DFT results

formula	symmetry	theory	calculated energy gap [eV]
rhombohedral Ni2SbSe3	R-3m	HSE06	0.00